Calculated properties

Task: estimate the MACE-MPA-0+D3(BJ) (machine-learned potential) result for C4H4N8O2 (P21/c).
Answer: cell volume V (Z = 2) 396.5 Å³

Task: estimate the GGA-PBEsol result for Ag2LiRhH6 (P-3m1).
Answer: cell volume V 117.3 Å³ and number of formula units Z 1

Q: What does r²SCAN give for ordered In0.6Al0.4N (Pna21)?
A: The cell volume V is 546.0 Å³ and the number of atoms in the cell is 40.

Task: estimate the GGA-PBEsol result for TaNi2Si2 (I4/mmm).
Answer: cell volume V 125.9 Å³, number of atoms in the cell 10 and volume per atom 12.59 Å³

Q: What does optB88-vdW give for ThNI (P4/nmm)?
A: The cell volume V (Z = 2) is 158.6 Å³ and the volume per atom is 26.44 Å³.

Q: What does r²SCAN give for TiRu7 (Cmm2)?
A: The cell volume V is 219.4 Å³, the number of atoms in the cell is 16 and the volume per atom is 13.71 Å³.

Q: What does HSE give for Cu3SiO4 (C2)?
A: The cell volume V (16 atoms) is 178.7 Å³.

Task: estimate the GGA-PBE result for Ta4CN3 (Pm-3m).
Answer: cell volume V (Z = 1) 87.15 Å³

Task: estimate the GGA-PBEsol result for In3GaAs3Bi (R3m).
Answer: cell volume V (hexagonal axes) 696.3 Å³ and number of atoms in the cell 24

Task: estimate the r²SCAN result for Y2ReOs2Al (C2/m).
Answer: cell volume V (12 atoms) 218.9 Å³

Q: What does r²SCAN give for wurtzite MgSe (P63mc)?
A: The cell volume V (Z = 2) is 105.2 Å³.

Task: estimate the GGA-PBEsol result for Sr2SnO2SeS (Cm).
Answer: cell volume V (14 atoms) 284.4 Å³

Task: estimate the r²SCAN+rVV10 result for HgSnBi2 (Pmmn).
Answer: cell volume V (Z = 2) 232.5 Å³

Q: What does LDA give for CsAlTe2 (C2/c)?
A: The cell volume V is 604.6 Å³ and the number of formula units Z is 4.

Task: estimate the GGA-PBEsol result for W2Fe3P (P63/mmc).
Answer: cell volume V (Z = 2) 140.0 Å³ and volume per atom 11.67 Å³

Q: What does HSE give for LaGdGa2Al6 (Amm2)?
A: The cell volume V (Z = 2) is 404.1 Å³ and the volume per atom is 20.20 Å³.

Task: estimate the r²SCAN+D3(BJ)-ATM result for 2H-CuGaO2 (P63/mmc).
Answer: cell volume V 86.49 Å³ and number of atoms in the cell 8

Q: What does MACE-MPA-0 (machine-learned potential) give for CrNbCN (R3m)?
A: The cell volume V (hexagonal axes, Z = 3) is 116.0 Å³ and the volume per atom is 9.668 Å³.

Q: What does r²SCAN+rVV10 give for In2CrTe6 (C2/m)?
A: The cell volume V is 592.0 Å³ and the number of formula units Z is 2.

Q: What does vdW-DF2 give for H8N2IBr (P4mm)?
A: The cell volume V (Z = 1) is 161.8 Å³.

Q: What does r²SCAN give for YZr2SbO4 (P4/mmm)?
A: The cell volume V is 120.1 Å³, the number of atoms in the cell is 8 and the volume per atom is 15.01 Å³.

Q: What does r²SCAN give for Co (P6/mmm)?
A: The cell volume V is 32.40 Å³ and the number of atoms in the cell is 3.

Q: What does LDA give for BaBi2S4 (R-3m)?
A: The cell volume V (hexagonal axes) is 552.1 Å³ and the number of atoms in the cell is 21.

Task: estimate the r²SCAN+rVV10 result for K3Tl4InI8 (R-3m).
Answer: cell volume V (hexagonal axes) 2035 Å³ and number of formula units Z 3